1. NiPdPuO6 (P-31c): r²SCAN+U E_above_hull 97 meV atom⁻¹, ρ_calc 8.11 g/cm^3, E_form (SOC) -1.651 eV/atom
2. Pd2GeO6 (Pnnm): DFT-r2SCAN E_above_hull 47 meV atom⁻¹, E_coh 4.09 eV/atom, ρ_calc 6.78 g/cm^3
3. Cs3Rb4NaI8 (R-3m): r²SCAN+rVV10 E_above_hull 43 meV atom⁻¹, E_coh 2.82 eV/atom, ρ_calc 3.70 g/cm^3, E_form (SOC) -1.659 eV/atom
4. Ni4B2S6O25 (P-3): r²SCAN+U E_above_hull 0.0 meV atom⁻¹, ρ_calc 3.45 g/cm^3
5. NaPdPtO4 (Imma): DFT-r2SCAN E_above_hull 22 meV atom⁻¹, E_coh 4.06 eV/atom, ρ_calc 7.22 g/cm^3, E_form (SOC) -0.902 eV/atom
6. Rb3Cu2Cl7 (Ccce): r²SCAN+U+rVV10 E_above_hull 0.0 meV atom⁻¹, ρ_calc 3.36 g/cm^3
7. ordered Rb0.8Li0.2I (R-3m): r²SCAN+rVV10 E_above_hull 42 meV atom⁻¹, E_coh 2.83 eV/atom, ρ_calc 3.73 g/cm^3, E_form (SOC) -1.593 eV/atom
8. Cu3B2P2O9(HPO4)(OH)2 (Cc): DFT-r2SCAN E_above_hull 10 meV atom⁻¹, E_coh 5.06 eV/atom, ρ_calc 3.64 g/cm^3